Computed values

With GGA-PBEsol, we obtain for the zirconium selenide Zr₃Se (space group I4̄, no. 82) a unit-cell volume of 640.9 Å³ and a number of formula units Z of 8.
With r²SCAN+U, we obtain for CaLaFeTaO6 (space group Pc) a unit-cell volume of 252.0 Å³ and a number of formula units Z of 2.
With r²SCAN+D4, we obtain for (NHS₄Cl₂)(Cl₂) (space group P1, no. 1) a unit-cell volume of 254.5 Å³ and a number of atoms in the cell of 10.
Calculations on Mg3Y6Al2In (space group Immm) with HSEsol yield a unit-cell volume of 594.0 Å³ and a number of formula units Z of 2.
Calculations on AuCuCd2Pb2 (space group F222) with PET-MAD-S 1.6 (machine-learned potential) yield a unit-cell volume of 534.9 Å³ and a number of formula units Z of 4.
With GGA-PBEsol, we obtain for CuZnBi intermetallic (space group F4̄3m, no. 216) a unit-cell volume of 236.8 Å³ and a number of atoms in the cell of 12.
With rev-vdW-DF2, we obtain for PdPb₂ intermetallic (space group I4/mcm, no. 140) a unit-cell volume of 285.1 Å³ and a number of formula units Z of 4.
With SevenNet-0 (machine-learned potential), we obtain for the lead strontium titanium oxide PbSrTi₂O₆ (space group Pmm2, no. 25) a unit-cell volume of 140.4 Å³ and a number of formula units Z of 1.
Calculations on Cu₃Al₃Se₄S₂ (space group Cm, no. 8) with HSE yield a unit-cell volume (24 atoms) of 504.8 Å³.
With r²SCAN, we obtain for the scandium manganese arsenide Sc₆MnAs₂ (space group P6̄2m, no. 189) a unit-cell volume (Z = 1) of 178.8 Å³.
Calculations on YScTi intermetallic (space group I4mm, no. 107) with r²SCAN yield a unit-cell volume of 147.7 Å³ and a number of atoms in the cell of 6.
With rigid-ion Morse (force field), we obtain for SnGeSi₂O₈ (space group Pm, no. 6) a unit-cell volume of 113.5 Å³ and a number of formula units Z of 1.
Calculations on the aluminum phosphide AlP (space group R3̄m, no. 166) with GGA-PBE yield a unit-cell volume (hexagonal axes, 12 atoms) of 257.9 Å³ and a volume per atom of 21.49 Å³.
Calculations on CuHg₂AlSeS₃ (space group Cm, no. 8) with PET-OMAD-S (machine-learned potential) yield a unit-cell volume of 354.8 Å³ and a number of formula units Z of 2.
Calculations on the yttrium cobalt osmium silicide Y₂CoOs₃Si₄ (space group P4₂/mcm, no. 132) with r²SCAN yield a unit-cell volume (20 atoms) of 324.0 Å³.
Calculations on the mercury tungsten selenide HgWSe₂ (space group P6̄m2, no. 187) with r²SCAN+rVV10 yield a unit-cell volume of 90.16 Å³ and a number of atoms in the cell of 4.
With GGA-PBEsol, we obtain for Ta₅Pt intermetallic (space group Cmmm, no. 65) a unit-cell volume of 204.8 Å³ and a number of atoms in the cell of 12.
Calculations on the hafnium titanium boride Hf₅Ti₂B₂ (space group P2₁, no. 4) with r²SCAN yield a unit-cell volume (18 atoms) of 309.8 Å³ and a volume per atom of 17.21 Å³.
Calculations on the platinum iridium silicide Pt₃IrSi₄ (space group Pm, no. 6) with MACE-MPA-0 (machine-learned potential) yield a unit-cell volume of 120.2 Å³ and a number of formula units Z of 1.
With r²SCAN, we obtain for the hafnium zirconium titanium selenide Hf₂Zr₂TiSe₁₀ (space group R3m, no. 160) a unit-cell volume (hexagonal axes) of 981.2 Å³ and a number of formula units Z of 3.
With vdW-DF3-opt1, we obtain for Ti₂Co₂Al intermetallic (space group Immm, no. 71) a unit-cell volume (10 atoms) of 134.0 Å³.
With SevenNet-l3i5 (machine-learned potential), we obtain for the hafnium tin oxide Hf₂SnO₆ (space group P3̄1m, no. 162) a unit-cell volume of 111.6 Å³ and a number of formula units Z of 1.
With SG4, we obtain for ZrPt (space group Cmcm) a unit-cell volume of 149.2 Å³ and a number of atoms in the cell of 8.
With r²SCAN+rVV10, we obtain for KSbTe₂ (space group Fd3̄m, no. 227) a unit-cell volume (64 atoms) of 2227 Å³.
With HSE, we obtain for InGa₂As₂Sb (space group Cm, no. 8) a unit-cell volume (12 atoms) of 319.6 Å³.
Calculations on the iron oxide FeO₂ (space group P4₂nm, no. 102) with r²SCAN yield a unit-cell volume of 52.73 Å³ and a number of atoms in the cell of 6.
Calculations on the indium gallium aluminum antimonide In₄GaAlSb₆ (space group Pm, no. 6) with r²SCAN yield a unit-cell volume (Z = 1) of 397.4 Å³ and a volume per atom of 33.12 Å³.
With PET-MAD-S 1.6 (machine-learned potential), we obtain for Sc₄SbS₂ (space group Cmcm, no. 63) a unit-cell volume (28 atoms) of 570.5 Å³.
Calculations on Ta8Ir (space group R-3) with optB86b-vdW yield a unit-cell volume (hexagonal axes) of 468.2 Å³ and a number of formula units Z of 3.
Calculations on Sr3CrN3 (space group P63/m) with GGA-PBE yield a unit-cell volume of 277.7 Å³, a number of atoms in the cell of 14 and a volume per atom of 19.83 Å³.
With HSE, we obtain for Mo₄Pt₅Pd intermetallic (space group P4/mmm, no. 123) a unit-cell volume of 149.3 Å³ and a number of atoms in the cell of 10.
With GGA-PBEsol, we obtain for PdAuAg intermetallic (space group I4mm, no. 107) a unit-cell volume of 95.77 Å³ and a number of atoms in the cell of 6.